At the DFT-r2SCAN level, Mn4Co8Sn3Si in R-3m shows a cell volume (hexagonal axes, 48 atoms) of 604.4 Å³ and a volume per atom of 12.59 Å³. At the DFT-r2SCAN level, Li₂ScAlO₄ in R3̄m shows a cell volume (hexagonal axes) of 535.7 Å³ and a number of formula units Z of 6. According to DFT-r2SCAN, CsBa₁₁Th₄Au₂₄Zn₈ in P6mm has a cell volume (48 atoms) of 1303 Å³. According to DFT-r2SCAN, Sr2SnNbO6 in P4/mmm has a cell volume (10 atoms) of 133.7 Å³. According to DFT-r2SCAN, Sc₂Si₄O₁₁ in C2/c has a cell volume of 766.4 Å³, a number of atoms in the cell of 68 and a volume per atom of 11.27 Å³. At the DFT-r2SCAN level, Na₂GeI₄ in I4/mmm shows a cell volume (14 atoms) of 552.0 Å³. At the r2SCAN+U level, NdFeO3 in Pnma shows a cell volume (Z = 4) of 238.8 Å³ and a volume per atom of 11.94 Å³. At the r2SCAN+rVV10 level, Mg3STe2 in Imm2 shows a cell volume (Z = 2) of 351.6 Å³.